When PtBi<sub>2</sub>TeSe<sub>4</sub> [#156] is calculated with r2SCAN+D4, the unit cell volume is 216.8 Å³ and the number of atoms in the cell is 8.
When OsRb<sub>2</sub>O<sub>3</sub> [#176] is calculated with r2SCAN meta-GGA, the unit cell volume is 290.3 Å³, the number of atoms in the cell is 12 and the volume per atom is 24.19 Å³.
When Mn<sub>2</sub>OSe [#115] is calculated with HSE06 hybrid DFT, the unit cell volume is 71.00 Å³ and the number of atoms in the cell is 4.
We ran r2SCAN+D3(BJ)-ATM on LuGe<sub>2</sub>TaO<sub>8</sub> [#82] and found that its unit cell volume is 248.0 Å³, its number of atoms in the cell is 24 and its volume per atom is 10.33 Å³.
We ran GGA-PBEsol on IrRuHfSi<sub>2</sub> [#119] and found that its unit cell volume is 151.7 Å³ and its number of formula units Z is 2.
When Ti<sub>2</sub>LaBaO<sub>6</sub> [#123] is calculated with GGA-PBEsol, the unit cell volume is 122.3 Å³ and the number of atoms in the cell is 10.
When Pb2FeNbO6 [P4/mmm] is calculated with GGA-PBEsol, the unit cell volume is 123.6 Å³ and the number of atoms in the cell is 10.
When TiAs<sub>2</sub>O<sub>6</sub>F<sub>2</sub> [#164] is calculated with rVV10, the unit cell volume is 155.8 Å³, the number of formula units Z is 1 and the volume per atom is 14.17 Å³.
We ran rev-vdW-DF2 on rocksalt CaTe and found that its unit cell volume (Z = 4) is 257.1 Å³.
When NiAl5 [P4/mmm] is calculated with SevenNet-l3i5 (machine-learned potential), the unit cell volume is 88.63 Å³ and the number of formula units Z is 1.
We ran r2SCAN meta-GGA on Ru<sub>3</sub>MgTm<sub>4</sub> [#229] and found that its unit cell volume is 315.4 Å³ and its number of atoms in the cell is 16.
When ZnSn<sub>2</sub>PbS<sub>4</sub> [#10] is calculated with r2SCAN meta-GGA, the unit cell volume is 184.3 Å³, the number of atoms in the cell is 8 and the volume per atom is 23.04 Å³.